Computed values

Sc4La3BiO12 in P1 was studied in PET-MAD-S 1.6 (machine-learned potential), where its unit cell volume (20 atoms) equals 268.1 Å³.
Within r²SCAN, BaCN$_{2}$ in I4/mcm is found to have a unit cell volume (Z = 4) of 261.3 Å³.
Within MACE-MPA-0 (machine-learned potential), Ni$_{2}$LuSi$_{2}$ in I4/mmm is found to have a unit cell volume of 146.9 Å³ and a number of atoms in the cell of 10.
Bi$_{16}$GaAu$_{12}$La$_{11}$ in P$\bar{4}$ was studied in GGA-PBEsol, where its unit cell volume equals 1073 Å³ and its number of formula units Z equals 1.
Within GGA-PBEsol, HfSiC$_{2}$ in P$\bar{4}$m2 is found to have a unit cell volume of 52.09 Å³ and a number of atoms in the cell of 4.
Within SevenNet-l3i5 (machine-learned potential), CrZnSi in C2 is found to have a unit cell volume of 238.0 Å³ and a number of atoms in the cell of 18.
Within MS-PBEl, PbZrCa$_{2}$O$_{6}$ in R3 is found to have a unit cell volume (hexagonal axes) of 423.8 Å³ and a number of formula units Z of 3.
Mo$_{2}$AsB in P$\bar{6}$m2 was studied in PET-OMAD-S (machine-learned potential), where its unit cell volume (4 atoms) equals 53.11 Å³.